At the r²SCAN level, Fe3Co7 (C2/m) shows a formation energy of -0.12 eV per atom.
At the r²SCAN level, orthorhombic Cu9Mg3La2 (C222) shows a formation energy of -0.13 eV per atom.
According to r²SCAN, orthorhombic GaYAs2 (Pmc2_1) has a formation energy of -0.79 eV per atom.
At the r²SCAN level, thortveitite-type Mg2As2O7 shows a formation energy of -2.05 eV per atom.
At the r2SCAN+rVV10 level, monoclinic AlZnSiN3 (P2_1) shows a formation energy of -1.24 eV per atom.
At the r2SCAN+U+rVV10 level, monoclinic CdCu2Te3O8Cl2 (P2/c) shows a formation energy of -1.12 eV per atom.
According to r²SCAN, rhombohedral BaB2TeO6 (R-3) has a formation energy of -2.24 eV per atom.
At the r²SCAN level, K5Bi2F12 (C2/m) shows a formation energy of -2.71 eV per atom.